Crystal	Space group	Functional	Remark	Result
GaBN2	Amm2	vdW-DF3-opt2	-	cell volume 266.9 Å³; number of atoms in the cell 24
Sr2Sb2O2S3	C2	r²SCAN	-	cell volume (Z = 2) 401.8 Å³
AgCu5	R32	PET-OMAD-S (machine-learned potential)	-	cell volume (hexagonal axes, 18 atoms) 221.2 Å³
ZrSiO4	C2/m	MACE-MPA-0 (machine-learned potential)	-	cell volume (24 atoms) 300.3 Å³
Na3Li3TePo2	Imm2	PBEsol+D3(BJ)	-	cell volume (18 atoms) 491.5 Å³; volume per atom 27.31 Å³
RbScSe2	R-3m	GGA-PBEsol	-	cell volume (hexagonal axes) 319.2 Å³; number of formula units Z 3; volume per atom 26.60 Å³
LaPb2TaO6	R-3	GGA-PBE	-	cell volume (hexagonal axes) 477.7 Å³; number of atoms in the cell 30
MgZn4S4Se	Imm2	GGA-PBEsol	-	cell volume 409.2 Å³; number of formula units Z 2; volume per atom 20.46 Å³
In2GaAlP4	Pm	GGA-PBE	-	cell volume 188.5 Å³; number of atoms in the cell 8
Ca2CdSeO6	R-3	r²SCAN	-	cell volume (hexagonal axes, Z = 3) 360.9 Å³; volume per atom 12.03 Å³
PbFeO(BO3)	Pnma	revPBE+D3	D3 may have made this false	cell volume (Z = 4) 347.5 Å³
InAlS2	R3m	HSE06+D3	-	cell volume (hexagonal axes) 274.4 Å³; number of formula units Z 3
orthorhombic BaTiO3	-	r²SCAN	-	cell volume 130.2 Å³; number of atoms in the cell 10
V2PdAgS4	P312	GGA-PBEsol	-	cell volume (24 atoms) 377.8 Å³
Rb2AuCl	Fm-3m	PET-OMat-S (machine-learned potential)	-	cell volume (16 atoms) 565.1 Å³; volume per atom 35.32 Å³
perovskite NdRhO3	-	r²SCAN	-	cell volume (20 atoms) 243.6 Å³; volume per atom 12.18 Å³